DFT results

1. NaCl-type barium telluride: DFT (LDA) one-third of the trace of the high-frequency dielectric tensor 6.571, orientationally averaged refractive index in the long-wavelength limit 2.563, birefringence (ne − no) 0.000; vs experimental value: electronic permittivity = 5.3 (rock-salt), refractive index = 2.44 (at 589 nm)
2. K3AgCl4 (space group Pm-3m): DFT (PBEsol) one-third of the trace of the high-frequency dielectric tensor 3.053, orientationally averaged refractive index in the long-wavelength limit 1.747, birefringence (ne − no) 0.000
3. rutile TiO2 (space group P42/mnm): DFT (PBE) one-third of the trace of the high-frequency dielectric tensor 7.925, orientationally averaged refractive index in the long-wavelength limit 2.815; vs experimental value: electronic permittivity = 7 (rutile, single crystal, direction not clearly stated), refractive index = 2.903 (rutile, at 589 nm, higher of two principal indices)
4. ordered Ge0.5Si2.5N4 (space group I-4): DFT (r2SCAN) one-third of the trace of the high-frequency dielectric tensor 4.486, orientationally averaged refractive index in the long-wavelength limit 2.118, birefringence (ne − no) 0.002
5. ordered Ga0.5Al0.5P0.75As0.25 (space group Cm): DFT (PBE) one-third of the trace of the high-frequency dielectric tensor 9.867, orientationally averaged refractive index in the long-wavelength limit 3.141
6. half-Heusler HfNiSi: DFT (PBEsol) (remark: doubtful) one-third of the trace of the high-frequency dielectric tensor 19.63, mean phonon thermal conductivity κph at a temperature of 300 K 31.91 W/(m K), average κL at 300 K (isotopically pure) 32.41 W/(m K), orientationally averaged refractive index in the long-wavelength limit 4.430
7. cubic strontium titanate (space group Pm-3m): DFT (PBEsol) one-third of the trace of the high-frequency dielectric tensor 6.357; vs experimental value: electronic permittivity = 6.1 (refractive index squared)
8. AgTaO3 (silver tantalate) (space group R-3c), -0.75% [0001] uniaxial strain: DFT (PBEsol) one-third of the trace of the high-frequency dielectric tensor 6.998, orientationally averaged refractive index in the long-wavelength limit 2.645